Calculated properties

* Pt2B in P63/mmc, +2.25% biaxial strain in the (0001) plane: r2SCAN lowest optical phonon at the zone centre (negative if imaginary) 10.18 cm⁻¹
* Nb$_{2}$Se in P4/nmm: HSE06+D3(BJ) lowest optical phonon at the zone centre (negative if imaginary) 65.13 cm⁻¹
* Sc$_{2}$GeS$_{4}$ in R$\bar{3}$m: r2SCAN+D3(BJ) lowest optical phonon at the zone centre (negative if imaginary) -25.72 cm⁻¹
* MgV$_{2}$O$_{6}$ in C2/m: r2SCAN lowest optical phonon at the zone centre (negative if imaginary) 107.2 cm⁻¹
* SrAu$_{2}$Ga in R$\bar{3}$m: HISS lowest optical phonon at the zone centre (negative if imaginary) 64.80 cm⁻¹
* MgScRuCu in F$\bar{4}$3m: PBEsol lowest optical phonon at the zone centre (negative if imaginary) 130.4 cm⁻¹, electron-phonon coupling constant λ 0.105, electrons' mean free path at 300 K 20.15 nm
* ZrSi3C4 in R3m: PBEsol lowest optical phonon at the zone centre (negative if imaginary) 48.09 cm⁻¹
* W$_{3}$Ge in Pm$\bar{3}$n: SevenNet-l3i5 (machine-learned potential) lowest optical phonon at the zone centre (negative if imaginary) 72.52 cm⁻¹
* SrAg$_{2}$Se$_{2}$ in P$\bar{3}$m1, in the SrAg$_{2}$S$_{2}$ lattice: PBEsol lowest optical phonon at the zone centre (negative if imaginary) 67.35 cm⁻¹
* SrCaMg$_{4}$Si$_{2}$Sn$_{2}$ in Amm2, in the SrCaMg$_{4}$Ga$_{2}$Sn$_{2}$ lattice: r2SCAN lowest optical phonon at the zone centre (negative if imaginary) 71.99 cm⁻¹
* Nb$_{2}$Ni in Fmmm: HSEsol lowest optical phonon at the zone centre (negative if imaginary) 135.4 cm⁻¹
* NaLiCdTiO4 in I-4, -1.5% biaxial strain in the (001) plane: PBEsol lowest optical phonon at the zone centre (negative if imaginary) 133.0 cm⁻¹, mean electronic relative permittivity 3.632, long-wavelength refractive index (mean over directions) 1.906, birefringence (extraordinary less ordinary index) 0.084
* Rb2ZnGeS4 in I-42m, no. 121: LDA lowest optical phonon at the zone centre (negative if imaginary) 64.95 cm⁻¹
* Ga$_{2}$BiAsO$_{8}$ in Cmmm: PBEsol lowest optical phonon at the zone centre (negative if imaginary) 97.87 cm⁻¹
* Ti$_{3}$NbZn$_{2}$ in P4/mmm: PET-OMat-S (machine-learned potential) lowest optical phonon at the zone centre (negative if imaginary) 108.0 cm⁻¹
* MgZn$_{2}$O$_{3}$ in P3m1: PBEsol lowest optical phonon at the zone centre (negative if imaginary) 82.95 cm⁻¹, mean lattice thermal conductivity at 300 K 34.69 W/(m K), lattice thermal conductivity across the c axis at 300 K 38.15 W/(m K), lattice thermal conductivity along the c axis at 300 K 27.77 W/(m K), mean lattice thermal conductivity at 300 K with a single isotope of each element 37.40 W/(m K)